According to r2SCAN meta-GGA, SrCu2GaSi in Imm2 has an E_form of -0.30 eV/atom.
According to r2SCAN meta-GGA, Y6Mg5Au in Cmmm has an intensity reflection coefficient at 450 nm of 53 %, an intensity reflection coefficient at 550 nm of 53 %, an intensity reflection coefficient at 633 nm of 56 % and an intensity reflection coefficient at 650 nm of 56 %.